When Ag3CrF7 (Cm) is calculated with r²SCAN+U, the states at the Fermi level per eV per atom of its element (Ag 4d) is 0.29, the states at the Fermi level per eV per atom of its element (Cr 3d) is 0.15 and the states at the Fermi level per eV per atom of its element (F 2p) is 0.069.

We ran HSE06 on NiAs-type TiSe (pressurized to 3 GPa) and found that its calculated band gap is 0.00 eV.

We ran r²SCAN+rVV10 with HSE06 band edges on the Nb_Hf defect in ordered Hf0.75Zr0.25S2 (R-3m, No. 166) and found that its zero phonon line (hole capture at charge 0) is 1.07 eV, its relaxation energy (hole capture at charge 0) is 0.32 eV, its mean phonon energy (hole capture at charge 0) is 33 meV, its lower bound on the Huang Rhys factor (hole capture at charge 0) is 9.8, its classical barrier to nonradiative capture (hole capture at charge 0) is 0.44 eV and its emission peak if radiative (hole capture at charge 0) is 0.75 eV.

We ran r2SCAN on A15 Mo3Si (Pm-3n, No. 223) (remark: without LO-TO splitting) and found that its highest zone-center phonon frequency is 339 cm⁻¹.

We ran HSE06 on NiPdTaTe3 (P21/m, No. 11) and found that its calculated band gap is 0.00 eV.

When As2O5 (P212121, No. 19) is calculated with LDA, the formation energy is -1.40 eV per atom. As measured, As2O5 (P212121) has a formation enthalpy of -924.9 kJ/mol.

When HfTaSe4 (C2/m) is calculated with r²SCAN+rVV10, the reflectance (450 nm) is 29 %, the reflectance (550 nm) is 38 %, the reflectance (633 nm) is 41 % and the reflectance (650 nm) is 41 %.

When the Cu(111) [Fm-3m]/PbTi3O7(001) [P21/m] interface is calculated with r²SCAN+rVV10 (remark: this method failed a lab check: work of separation), the work of separation is 1.01 J/m².

When Zr4VIrGa2 (I4/mmm) is calculated with HSEsol, the calculated band gap is 0.00 eV.

When BaLaCl4 (C2/c, No. 15) is calculated with r²SCAN+rVV10, the reflectance (450 nm) is 12 %, the reflectance (550 nm) is 16 %, the reflectance (633 nm) is 19 % and the reflectance (650 nm) is 19 %.

We ran r²SCAN+SOC on electrons in SiB3 (Imma) and found that its Seebeck coefficient at 600 K (doping 1e+18 per cm³) is -612 μV/K, its Seebeck coefficient at 600 K (doping 1e+19 per cm³) is -414 μV/K, its Seebeck coefficient at 600 K (doping 1e+20 per cm³) is -224 μV/K and its Seebeck coefficient at 600 K (doping 1e+21 per cm³) is -65 μV/K.

We ran r²SCAN and r²SCAN+rVV10 on NbOBr2 (C2, No. 5) (remark: signs depend on the cell's orientation) and found that its electrons' part of the Pockels coefficient (r22) is -3.62 pm/V, its electrons' part of the Pockels coefficient (r12) is 0.23 pm/V, its electrons' part of the Pockels coefficient (r32) is 0.31 pm/V, its electrons' part of the Pockels coefficient (r43) is 0.40 pm/V, its electrons' part of the Pockels coefficient (r52) is -0.14 pm/V and its electrons' part of the Pockels coefficient (r41) is -0.16 pm/V.